- C10H16N2O9S3 (P-1): HSE06 calculated band gap 5.3 eV
- monoclinic NaCoNi2O6 (C2/m, #12): r2SCAN mean electron mass 3.02 electron masses
- orthorhombic SrY2S4 (Cmcm, #63): r2SCAN+rVV10 shifted to the HSE06 gap calculated onset above band gap 0.64 eV, onset of direct absorption at 10 per μm 3.68 eV, direct absorption at 589 nm 0.00 per μm, efficiency of an ideal solar cell 0.5 μm thick by direct absorption 5.3 %
- tetragonal Mg8Bi (I4/mmm, #139): r2SCAN interband ε2 (0.5 eV) 179, interband ε2 (0.75 eV) 93, interband ε2 (1 eV) 55, interband ε2 (1.25 eV) 33, interband ε2 (1.5 eV) 22, interband ε2 (2 eV) 14